ordered AlP0.5As0.5 [P-4m2, tetragonal] | PBE | unit cell volume (4 atoms): 88.61 Å³
Ba3Ga4Si2 [C2/m, monoclinic] | PBEsol | unit cell volume (18 atoms): 484.0 Å³
Ag3Sb [Pmm2] | r²SCAN | cell volume: 78.82 Å³ | number of atoms in the cell: 4
ordered Sn0.25Si0.75O2 [C2/m, monoclinic] | PBEsol | cell volume: 211.9 Å³ | number of atoms in the cell: 24
ZrPd2Au [I4/mmm] | AM05 | unit cell volume: 130.1 Å³ | number of atoms in the cell: 8
Cd2Zn2S3Se [Pm, monoclinic] | PBEsol | unit cell volume: 180.9 Å³ | number of formula units Z: 1 | volume per atom: 22.61 Å³
LaY4Cu [P4/mmm] | HSE06 | unit cell volume: 182.8 Å³ | number of atoms in the cell: 6
SrZn2N2 [P-3m1, trigonal] | PBEsol | unit cell volume: 65.80 Å³ | number of formula units Z: 1
BeAl2O4 [Pnma] | HSE06+D3 | cell volume V (28 atoms): 222.0 Å³ | volume per atom: 7.930 Å³
ZnZrO3 [Pnma] | PBEsol | cell volume V: 226.8 Å³ | number of formula units Z: 4
LiBaBr3 [Ama2, orthorhombic] | r²SCAN | conventional cell volume (20 atoms): 600.6 Å³
PtCu4 [I4/mmm, tetragonal] | r²SCAN | volume of the unit cell: 122.5 Å³ | number of atoms in the cell: 10
Sc4HfNi5 [P4/mmm, tetragonal] | MACE-MPA-0 (machine-learned potential) | unit cell volume: 161.3 Å³ | number of formula units Z: 1 | volume per atom: 16.13 Å³
Pb2SnF6 [I4/mmm, tetragonal] | r²SCAN+rVV10 | cell volume: 301.9 Å³ | number of atoms in the cell: 18
rock-salt lead sulphide | PBE | volume of the conventional unit cell: 216.0 Å³ | number of atoms in the cell: 8
NaY2MgIrH12 [R3m] | r²SCANh | unit-cell volume (hexagonal axes): 509.0 Å³ | number of formula units Z: 3